r2SCAN+rVV10 gives CoPd2Te6 (space group C2/m) an energy above hull (E_hull) of 11 meV atom⁻¹, an atomisation energy per atom of 3.50 eV atom⁻¹, a DOS at the Fermi level of 0.33 per eV per atom, a Sommerfeld constant without mass enhancement of 7.11 mJ/(mol K²), a mass density of 8.02 g/cc and a formation energy with SOC of -0.286 eV atom⁻¹. DFT (r2SCAN) gives Ta3W2Fe (space group P4/mmm) an energy above hull (E_hull) of 39 meV atom⁻¹, an atomisation energy per atom of 7.48 eV atom⁻¹, a DOS at the Fermi level of 0.51 per eV per atom, a Sommerfeld constant without mass enhancement of 7.26 mJ/(mol K²), a mass density of 16.63 g/cc and a formation energy with SOC of -0.066 eV atom⁻¹.